{"formula": "tetragonal TaNbMn2Ni4", "sg": "P4/mmm, #123", "case": "under uniaxial strain of +0.5% in the [001] direction", "xc": "MACE-MPA-0 (machine-learned potential)", "strain energy per atom [meV per atom]": 0.175, "uniaxial stress (tension positive) [GPa]": 0.844}
{"formula": "Sr4Ga3Si", "sg": "Pmm2", "xc": "r²SCAN", "remark": "metallic, and in good metals electrons carry most of the heat", "B/G ratio": 1.57, "longitudinal sound velocity [km/s]": 3.99, "transverse acoustic velocity [km/s]": 2.34, "mean sound velocity vm [km/s]": 2.60, "TD [K]": 248, "κL,min [W/m·K]": 0.50}
{"formula": "hexagonal rubidium disulfide", "sg": "P-62m, #189", "xc": "r2SCAN+rVV10", "shortest S–S distance [Å]": 2.12, "Rb–S nearest-neighbor distance [Å]": 3.26}
{"formula": "hexagonal WNiP", "sg": "P-62m, #189", "case": "-3.6% strain along [0001], no Poisson relaxation", "xc": "PBEsol+DMFT", "largest local d moment surviving at long times in the paramagnet [μ_B]": 0.036, "largest instantaneous d-shell magnetic moment [μ_B]": 0.983, "quasiparticle mass enhancement 1/Z": 1.076}
{"formula": "Co2Al2Ge", "sg": "P-3m1", "xc": "HSE06", "calculated band gap [eV]": 0.00}
{"formula": "SrMgSbF", "sg": "P4/nmm", "xc": "r²SCAN", "square root of the c-axis mean-square displacement (MSD) of F at 298 K [Å]": 0.115, "rms displacement of F perpendicular to c at 298 K [Å]": 0.114}
{"formula": "cubic aluminum nitride", "sg": "F-43m, #216", "case": "N self-interstitial", "xc": "r2SCAN with HSE06 band edges", "remark": "further charges may be stable", "E(+/2+) - E_VBM [eV]": 0.70, "E_CBM - E(+/2+) [eV]": 3.86, "E(0/+) - E_VBM [eV]": 2.44, "donor ionization energy (0/+) [eV]": 2.11, "acceptor ionization energy (−/0) [eV]": 3.18}
{"formula": "hexagonal CuRhO2", "sg": "P63/mmc, #194", "case": "mobile electrons", "xc": "r2SCAN + spin-orbit coupling", "remark": "The undoped crystal's own electrons and holes change the coefficient by 10 μV/K or more up to 10¹⁸ per cm³ at 900 K, and the second set's often at heavier doping and lower temperature too. Those values hang on the gap, and on giving electrons and holes the same relaxation time. r2SCAN usually makes a gap too narrow. HSE06 gives these bands a gap of 2.25 eV", "peak thermoelectric power factor per relaxation time at 300 K [×10¹⁰ W/(m K² s)]": 20, "peak thermoelectric power factor per relaxation time at 600 K [×10¹⁰ W/(m K² s)]": 58, "peak thermoelectric power factor per relaxation time at 900 K [×10¹⁰ W/(m K² s)]": 98}